Computed values

[PBEsol+DMFT] β-MoB, ε_biax = +2.4% in the (100) plane: Sommerfeld coefficient γ = 2.524 mJ/(mol K²) [experimental value: unstrained MoB (phase not stated): Sommerfeld coefficient 2.32 mJ/(mol K²)]
[r2SCAN] Ba₄PtAg₂ (space group C2/m): convex hull distance ΔE_hull = 26 meV/atom, crystal binding energy relative to isolated atoms = 3.23 eV per atom, density of states at the Fermi energy = 0.57 per eV per atom, Sommerfeld parameter γ from the bare DOS at E_F = 9.38 mJ/(mol K²), density ρ = 5.69 g/cm3, ΔE_f with SOC = -0.414 eV per atom
[r2SCAN] Ca2Rh2Sn3 (space group C2/m): convex hull distance ΔE_hull = 44 meV/atom, crystal binding energy relative to isolated atoms = 4.22 eV per atom, density of states at the Fermi energy = 0.45 per eV per atom, Sommerfeld parameter γ from the bare DOS at E_F = 7.35 mJ/(mol K²), density ρ = 6.79 g/cm3, ΔE_f with SOC = -0.674 eV per atom
[r2SCAN] Hf₃Ni₂RhGa₃ (space group P6̄2m): convex hull distance ΔE_hull = 22 meV/atom, crystal binding energy relative to isolated atoms = 5.43 eV per atom, density of states at the Fermi energy = 0.38 per eV per atom, Sommerfeld parameter γ from the bare DOS at E_F = 8.10 mJ/(mol K²), density ρ = 11.36 g/cm3, ΔE_f with SOC = -0.721 eV per atom